DFT results

ZrNbMoS5 in P1, triclinic was studied in the learned potential PET-MAD, at its own relaxed structure and not DFT's, where its equilibrium volume predicted by a machine-learned interatomic potential equals 19.13 Å3/atom, its E_f (MLIP energies, MLIP-relaxed geometries) equals -1.173 eV per atom and its energy relative to competing phases from a machine-learning potential at its own optimized geometries equals 200 meV per atom.